DFT results

| Compound | Space group | Method | Result |
|---|---|---|---|
| AuRhO₂ | R3̄m, No. 166 | r²SCANh | conventional cell volume (hexagonal axes, 12 atoms) 151.1 Å³ |
| PbThTe | I4/mmm, No. 139 | PBEsol | cell volume V 354.7 Å³; number of formula units Z 4 |
| Ti₅InAl₄ | P4/mmm, No. 123 | vdW-DF3-opt2 | unit cell volume 164.8 Å³; number of atoms in the cell 10 |
| Ba₂AuIn₂ | Amm2, No. 38 | r2SCAN | unit cell volume (10 atoms) 336.8 Å³ |
| Bi2SbS3 | P-3m1 | PET-OMat-S (machine-learned potential) | unit cell volume (Z = 1) 148.1 Å³ |
| molybdenum sulfide selenide | Pm, No. 6 | PBE+D3(BJ) | unit-cell volume (Z = 2) 111.4 Å³ |
| Zr₅In₄C₄ | P3̄m1, No. 164 | r2SCAN | cell volume 233.2 Å³; number of formula units Z 1 |
| TiNbRu₄Al₂ | P4/mmm, No. 123 | PET-OMAD-S (machine-learned potential) | unit cell volume 111.9 Å³; number of formula units Z 1 |
| Rb2PdI6 | Fm-3m | r²SCAN+rVV10 | cell volume 1379 Å³; number of atoms in the cell 36; volume per atom 38.30 Å³ |
| MgGa₂SnN₄ | Amm2, No. 38 | PBEsol | cell volume (16 atoms) 202.3 Å³ |
| TlBiCl4 | C2/c | PBE | cell volume V (24 atoms) 830.4 Å³ |
| TiAg₁₅ | Pmmm, No. 47 | r2SCAN | unit cell volume 276.3 Å³; number of atoms in the cell 16 |
| SrIrCu₂ | R3m, No. 160 | r2SCAN | unit-cell volume (hexagonal axes, Z = 3) 246.1 Å³ |
| GeSi₇C₂ | Imm2, No. 44 | HSE12s | cell volume 312.0 Å³; number of atoms in the cell 20; volume per atom 15.60 Å³ |
| Mg₃Al₈Si₃P₁₄ | Pm, No. 6 | PBEsol | conventional cell volume (56 atoms) 1152 Å³; volume per atom 20.58 Å³ |
| C12H8N2O4 | P-1 | HSE06+D3 | conventional cell volume (26 atoms) 247.9 Å³ |